Calculated properties

formula, space group, functional, result
TiZrSc, P-3m1, r²SCAN, unit cell volume (Z = 2) 130.6 Å³
NaFeBi2O6, R3, PET-OMat-S (machine-learned potential), "conventional cell volume (hexagonal axes, 30 atoms) 421.9 Å³"